DFT-LDA gives Fe9Co2Pt (space group P4/mmm) an orbital magnetic moment μ_L of the most magnetic species of 0.060 Bohr magnetons, a ν_VRH of 0.315, a longitudinal sound speed in the polycrystalline material of 5.921 km s⁻¹, a speed of sound (shear waves, polycrystal) of 3.077 km s⁻¹ and a Debye temperature from elastic constants of 460.1 K. DFT (PBEsol) gives MnFe2Ga (space group P4/mmm, tetragonal) an orbital magnetic moment μ_L of the most magnetic species of 0.014 Bohr magnetons.